Within r2SCAN+rVV10, orthorhombic RbMgAsO$_4$·6H$_2$O [Pmn2$_1$] (remark: has imaginary modes) is found to have a minimum phonon frequency (negative if imaginary) of -31 cm^-1, a maximum phonon frequency of 3559 cm^-1 and a highest long-wavelength LO phonon frequency ω$_{LO}$ of 3559 cm^-1.
Within r2SCAN, tetragonal K(IF$_5$)$_2$(HF$_2$) [I4/mcm] (remark: has imaginary modes) is found to have a minimum phonon frequency (negative if imaginary) of -65 cm^-1, a maximum phonon frequency of 1465 cm^-1 and a highest long-wavelength LO phonon frequency ω$_{LO}$ of 1414 cm^-1.
Within r2SCAN, trigonal LaMgIrO$_6$ [P312] (remark: has imaginary modes) is found to have a minimum phonon frequency (negative if imaginary) of -25 cm^-1.
monoclinic MgTaF$_6$ [C2/m] was studied in r2SCAN (remark: has imaginary modes), where its minimum phonon frequency (negative if imaginary) equals -24 cm^-1 and its maximum phonon frequency equals 680 cm^-1.